We ran r2SCAN on YZnSbO (space group P4/nmm) and found that its effective hole mass parallel to the ab plane is 0.23 mₑ and its m$_h$* (∥ c) is 2.3 mₑ.
We ran r2SCAN on BiCd2AlCl4 (space group I4_1/amd) and found that its heat of formation is -1.11 eV/atom.
When YPdAuAg (space group #119) is calculated with rev-vdW-DF2 (remark: doubtful: it includes the strain energy of another functional's geometry), the heat of formation is -0.64 eV/atom.
We ran r2SCAN+rVV10 on C$_{14}$H$_{13}$PS (space group #4) and found that its rate of change of the band gap with pressure is -67.3 meV/GPa, its theoretical volume deformation potential of the band gap a$_V$ is 0.69 eV, its theoretical hydrostatic deformation potential of the lowest direct gap (dE/d ln V) is 0.62 eV and its hydrostatic bulk modulus is 10.3 GPa.